Simulation summary

We ran r2SCAN meta-GGA on rhombohedral Li₂SiTeO₆ (R3) and found that its cell volume V (hexagonal axes) is 295.1 Å³ and its number of formula units Z is 3.
We ran r²SCAN+U on orthorhombic Co(BF₄)F₃ (Cmm2) and found that its cell volume V is 260.6 Å³ and its number of atoms in the cell is 18.
We ran rSCAN on CrB-type NbB (Cmcm) and found that its unit cell volume is 92.13 Å³ and its number of atoms in the cell is 8.
We ran r2SCAN meta-GGA on rhombohedral CaGeC₂O₆ (R-3) and found that its cell volume (hexagonal axes) is 365.2 Å³ and its number of formula units Z is 3.
When triclinic NaHg₂GaCl₄ (P1) is calculated with r²SCAN+rVV10, the cell volume V (8 atoms) is 222.2 Å³.
When Cs3TlZn2Br8 (P-3m1) is calculated with r²SCAN+rVV10, the volume of the conventional unit cell (14 atoms) is 530.9 Å³ and the volume per atom is 37.92 Å³.
When orthorhombic Ba₂Mn₃O₅ (Immm) is calculated with r2SCAN meta-GGA, the unit cell volume (20 atoms) is 294.2 Å³.
We ran r2SCAN meta-GGA on Zr2TaMoSi4 (Pmm2) and found that its conventional cell volume (Z = 1) is 134.7 Å³ and its volume per atom is 16.84 Å³.
We ran MACE-MPA-0 (machine-learned potential) on delta-TiH₂ and found that its volume of the conventional unit cell is 85.09 Å³, its number of atoms in the cell is 12 and its volume per atom is 7.091 Å³.
When tetragonal ScPtAg₂ (I4/mmm) is calculated with r2SCAN meta-GGA, the unit cell volume (Z = 2) is 136.7 Å³ and the volume per atom is 17.09 Å³.
We ran r²SCAN+SOC on tetragonal Ag₂HgPbTe₄ (I-42m) and found that its volume of the conventional unit cell (Z = 2) is 555.9 Å³.
We ran MACE-MPA-0 (machine-learned potential) on rhombohedral VWZr₂C₄ (R-3m) and found that its volume of the conventional unit cell (hexagonal axes, 24 atoms) is 270.2 Å³.
We ran r2SCAN meta-GGA on Sr4AlGaTe8 (Pm) and found that its unit cell volume is 478.5 Å³ and its number of atoms in the cell is 14.
When orthorhombic Pd₃In₂P (Cmcm) is calculated with r2SCAN meta-GGA, the conventional cell volume is 430.1 Å³ and the number of formula units Z is 4.
We ran rigid-ion Morse (force field) on tetragonal ordered Zr₀.₅Ti₀.₅O₂ (I-4m2) and found that its volume of the unit cell (12 atoms) is 155.0 Å³.
We ran r2SCAN meta-GGA on tetragonal ScHf₂InN (P4/mmm) and found that its cell volume is 87.90 Å³, its number of formula units Z is 1 and its volume per atom is 17.58 Å³.
We ran r²SCAN+D3(BJ) on orthorhombic Ti₂Nb₂SeS (Imma) and found that its volume of the conventional unit cell is 420.4 Å³ and its number of formula units Z is 4.
When RbNa2CrF6 (P21/c) is calculated with r²SCAN+U, the cell volume is 291.6 Å³ and the number of formula units Z is 2.
When monoclinic MnPS₃ (C2/m) is calculated with optB88-vdW, the unit cell volume (Z = 4) is 409.5 Å³.
We ran Stillinger-Weber (force field) on trigonal CdHgSSe (P3m1) and found that its volume of the unit cell is 105.7 Å³ and its number of formula units Z is 1.
When SrAl2O4 (Pnma) is calculated with SevenNet-0 (machine-learned potential), the cell volume V (28 atoms) is 293.3 Å³.
We ran r²SCAN+SOC on trigonal La₃ScS₆ (P3m1) and found that its cell volume (Z = 1) is 251.6 Å³.
When tetragonal BaPdO₂ (P4/mmm) is calculated with r2SCAN meta-GGA, the volume of the conventional unit cell (4 atoms) is 63.61 Å³.
When orthorhombic Rb₄ZrTiP₄ (I222) is calculated with HSE06 hybrid DFT, the volume of the conventional unit cell (20 atoms) is 668.1 Å³.